First-principles data

DFT (r2SCAN) gives Ni1 Pt1 Sn2 in P-3m1 a colour CIELAB (L*) of 78, a colour CIELAB (a*) of 2, a colour CIELAB (b*) of 0.00 and a colour CIELAB (C*) of 2. DFT (r2SCAN) gives Ag1 Cu1 Mg1 Zn1 in F-43m a colour CIELAB (L*) of 78, a colour CIELAB (a*) of 30, a colour CIELAB (b*) of -1 and a colour CIELAB (C*) of 30. DFT (r2SCAN) predicts that Cu1 Rh1 Sr3 in P2₁/m has a colour CIELAB (L*) of 77, a colour CIELAB (a*) of -1, a colour CIELAB (b*) of 2 and a colour CIELAB (C*) of 2. DFT (r2SCAN) gives Cu3 Mg1 Y4 in Pmmm a colour CIELAB (L*) of 73, a colour CIELAB (a*) of -1, a colour CIELAB (b*) of 4 and a colour CIELAB (C*) of 4. DFT (r2SCAN) predicts that Ag1 Ba1 Sr3 in Pm-3m has a colour CIELAB (L*) of 81, a colour CIELAB (a*) of -10, a colour CIELAB (b*) of 11 and a colour CIELAB (C*) of 15. DFT (r2SCAN) predicts that La3 Pt8 Rh1 in R-3m has a colour CIELAB (L*) of 81, a colour CIELAB (a*) of 2, a colour CIELAB (b*) of 3 and a colour CIELAB (C*) of 3. DFT (r2SCAN) gives Co1 Ni2 W1 in I-4m2 a colour CIELAB (L*) of 82, a colour CIELAB (a*) of 0.00, a colour CIELAB (b*) of -2 and a colour CIELAB (C*) of 2. DFT (r2SCAN) predicts that Ge1 La2 Pd3 Si4 in P-4m2 has a colour CIELAB (L*) of 77, a colour CIELAB (a*) of 0.00, a colour CIELAB (b*) of 2 and a colour CIELAB (C*) of 2. DFT (r2SCAN) predicts that Ca3MgPd4 in P4/mmm has a colour CIELAB (L*) of 84, a colour CIELAB (a*) of 4, a colour CIELAB (b*) of 13 and a colour CIELAB (C*) of 13. DFT (r2SCAN) gives Ga1 Hf1 Pt1 Rh1 in I-4m2 a colour CIELAB (L*) of 79, a colour CIELAB (a*) of -3, a colour CIELAB (b*) of 2 and a colour CIELAB (C*) of 3. DFT (r2SCAN) predicts that Ca2 Ir3 Rh1 Si4 in P-4m2 has a colour CIELAB (L*) of 79, a colour CIELAB (a*) of 0.00, a colour CIELAB (b*) of 7 and a colour CIELAB (C*) of 7. DFT (r2SCAN) gives Ir1 Rh1 Ru1 W1 in Pmmm a colour CIELAB (L*) of 86, a colour CIELAB (a*) of 1, a colour CIELAB (b*) of 1 and a colour CIELAB (C*) of 1. DFT (r2SCAN) predicts that Ba2AuGe3 in P-6m2 has a colour CIELAB (L*) of 74, a colour CIELAB (a*) of 8, a colour CIELAB (b*) of 12 and a colour CIELAB (C*) of 14. DFT (r2SCAN) predicts that Ag6 Mg1 Zn6 in Immm has a colour CIELAB (L*) of 91, a colour CIELAB (a*) of 0.00, a colour CIELAB (b*) of 2 and a colour CIELAB (C*) of 2. DFT (r2SCAN) predicts that K2 Na3 Pb1 in R-3m has a colour CIELAB (L*) of 83, a colour CIELAB (a*) of -2, a colour CIELAB (b*) of 4 and a colour CIELAB (C*) of 5. DFT (r2SCAN) gives Au3 Ba1 P1 in Cmcm a colour CIELAB (L*) of 75, a colour CIELAB (a*) of 0.00, a colour CIELAB (b*) of 7 and a colour CIELAB (C*) of 7. DFT (r2SCAN) predicts that Cu4P in I-42m has a colour CIELAB (L*) of 79, a colour CIELAB (a*) of -5, a colour CIELAB (b*) of 0.00 and a colour CIELAB (C*) of 5. DFT (r2SCAN) predicts that Mg2NiGa8 in P4/mmm has a colour CIELAB (L*) of 91, a colour CIELAB (a*) of 1, a colour CIELAB (b*) of 1 and a colour CIELAB (C*) of 1. DFT (r2SCAN) predicts that Al1 Cu1 Ni1 Sc1 in F-43m has a colour CIELAB (L*) of 75, a colour CIELAB (a*) of 0.00, a colour CIELAB (b*) of 13 and a colour CIELAB (C*) of 13. DFT (r2SCAN) gives Al2 La1 Pd2 in I4/mmm a colour CIELAB (L*) of 79, a colour CIELAB (a*) of 3, a colour CIELAB (b*) of 13 and a colour CIELAB (C*) of 13. DFT (r2SCAN) predicts that O6 Ru1 Sc1 Sr1 in P312 has a colour CIELAB (L*) of 64, a colour CIELAB (a*) of 2, a colour CIELAB (b*) of 0.00 and a colour CIELAB (C*) of 2. DFT (r2SCAN) gives Au5 Sr1 in P6/mmm a colour CIELAB (L*) of 82, a colour CIELAB (a*) of 5, a colour CIELAB (b*) of 11 and a colour CIELAB (C*) of 12. DFT (r2SCAN) predicts that MgIn5Sn in P4/mmm has a colour CIELAB (L*) of 94, a colour CIELAB (a*) of 0.00, a colour CIELAB (b*) of 1 and a colour CIELAB (C*) of 1. DFT (r2SCAN) gives ScNiIrAl in F-43m a colour CIELAB (L*) of 68, a colour CIELAB (a*) of 5, a colour CIELAB (b*) of 1 and a colour CIELAB (C*) of 5. r2SCAN+rVV10 gives As1 In2 Sb1 in P-4m2 a colour CIELAB (L*) of 68, a colour CIELAB (a*) of 1, a colour CIELAB (b*) of 1 and a colour CIELAB (C*) of 2. DFT (r2SCAN) gives Ag9 Hf1 in C2/m a colour CIELAB (L*) of 84, a colour CIELAB (a*) of 1, a colour CIELAB (b*) of 0.00 and a colour CIELAB (C*) of 1. DFT (r2SCAN) predicts that Ag3 Ge1 In4 Sr2 in P-4m2 has a colour CIELAB (L*) of 80, a colour CIELAB (a*) of 2, a colour CIELAB (b*) of 4 and a colour CIELAB (C*) of 5. DFT (r2SCAN) gives Sc2InSn in P4/mmm a colour CIELAB (L*) of 75, a colour CIELAB (a*) of -1, a colour CIELAB (b*) of -3 and a colour CIELAB (C*) of 3. DFT (r2SCAN) predicts that Ca2 Cd1 Ir1 N1 in P4/mmm has a colour CIELAB (L*) of 77, a colour CIELAB (a*) of 0.00, a colour CIELAB (b*) of 0.00 and a colour CIELAB (C*) of 0.00. DFT (r2SCAN) predicts that Ga2 Pd1 Pt2 Y1 in P-3m1 has a colour CIELAB (L*) of 80, a colour CIELAB (a*) of 1, a colour CIELAB (b*) of 8 and a colour CIELAB (C*) of 8. DFT (r2SCAN) predicts that Al1 Pt1 Rh2 in Cmmm has a colour CIELAB (L*) of 85, a colour CIELAB (a*) of 0.00, a colour CIELAB (b*) of 7 and a colour CIELAB (C*) of 7. DFT (r2SCAN) predicts that Si6 Ta2 V1 in C222 has a colour CIELAB (L*) of 77, a colour CIELAB (a*) of -3, a colour CIELAB (b*) of 2 and a colour CIELAB (C*) of 3.